With derived from diffusion Monte Carlo on cohesion (with LDA's fixed nodes) and from the RPA on formation and cohesion (on r2SCAN's orbitals), we obtain for calcium ferrite-type CaAl2O4 in Pnma a shortfall of the RPA's cohesive energy of 0.25 eV per atom.